First-principles data

Q: What does DFT-r2SCAN give for FeN₄ [P1̄]?
A: The atomic volume is 7.4 Å3/atom.

Q: What does rMS-RPBEl give for Hf3Au [Pm-3n]?
A: The atomic volume is 19.9 Å3/atom.

Q: What does SCAN give for Li₅PS [P4/mmm] (remark: doubtful: the cell isn't fully relaxed)?
A: The atomic volume is 13.9 Å3/atom.

Task: estimate the DFT-r2SCAN result for Ta5Se8 [C2/m].
Answer: atomic volume 21.3 Å3/atom

Q: What does DFT-HSE06 give for stannite InZn₂CuSe₄?
A: The atomic volume is 24.0 Å3/atom.

Task: estimate the r²SCAN+rVV10 result for RbLu5Te8 [C2/m].
Answer: atomic volume 34.2 Å3/atom

Task: estimate the vdW-DF-cx result for Zr₆CN₃ [R3].
Answer: atomic volume 14.4 Å3/atom

Task: estimate the PET-OMat-S (machine-learned potential) result for NbAlBa₂O₆ [Fm3̄m].
Answer: atomic volume 13.1 Å3/atom